Computed values

Within PBEsol+DMFT, Hf2Mn3Fe (space group R-3m) is found to have a Sommerfeld parameter γ of 46.080 mJ/(mol K²).
Within r2SCAN+rVV10, KNH2 (space group No. 11) is found to have a phonon contribution to the entropy (T = 50 K) of 8.0 J/(mol K), a phonon contribution to the entropy (T = 100 K) of 26.0 J/(mol K), a phonon contribution to the entropy (T = 200 K) of 58.4 J/(mol K), a phonon contribution to the entropy (T = 298 K) of 82.4 J/(mol K), a phonon contribution to the entropy (T = 600 K) of 131.6 J/(mol K) and a phonon contribution to the entropy (T = 1000 K) of 171.6 J/(mol K).
Within r2SCAN, KCdSn (space group No. 44) is found to have a distance to the convex hull of 8 meV/atom, a cohesive energy of 1.98 eV per atom, a density of states at the Fermi level of 0.21 per eV per atom, a Sommerfeld constant without mass enhancement of 1.50 mJ/(mol K²), a volumetric mass density of 4.84 g cm⁻³ and a formation energy with SOC of -0.259 eV per atom.
RhSi2 (space group No. 225) was studied in r2SCAN, where its average linear thermal expansion coefficient at 300 K equals 7.935 ppm/K, its heat-capacity-weighted average of the mode Grüneisen parameters at 300 K equals 1.664, its Cp(300 K) equals 67.65 J/(mol K) and its third-law entropy at 298.15 K equals 77.94 J/(mol K).
Within r2SCAN, Yb3Ir3Ga8 (space group No. 71) is found to have a distance to the convex hull of 77 meV/atom, a cohesive energy of 4.23 eV per atom, a density of states at the Fermi level of 0.89 per eV per atom, a Sommerfeld constant without mass enhancement of 29.5 mJ/(mol K²), a volumetric mass density of 11 g cm⁻³ and a formation energy with SOC of -0.655 eV per atom.
TiAu3 (space group P4/mmm) was studied in PBEsol+DMFT, where its Sommerfeld parameter γ equals 8.984 mJ/(mol K²).
Within PBEsol+DMFT, VCrP (space group No. 189) is found to have a Sommerfeld parameter γ of 8.691 mJ/(mol K²).
Within PBEsol+DMFT, RuPt (space group No. 123) is found to have a Sommerfeld parameter γ of 7.636 mJ/(mol K²).